Calculated properties

| compound | space group | functional | remark | result |
|---|---|---|---|---|
| tetragonal Hf3Pd4Sb4 (hafnium palladium antimonide) | I-42m | r2SCAN | without LO-TO splitting | top zone-centre optical mode 204 cm-1 |
| Au6ZnIn | P4/mmm | r2SCAN | - | per-atom electron population of the occupied In(5p) states 2.5; occupied In 5p band center relative to the Fermi level -4.30 eV |